According to HSE06, tetragonal Cd2InKSe4 [I-42m, no. 121] (remark: doubtful: it relaxed to a cell whose proportions differ from the given one's by over 8%) has a volume of the conventional unit cell (16 atoms) of 507.6 Å³.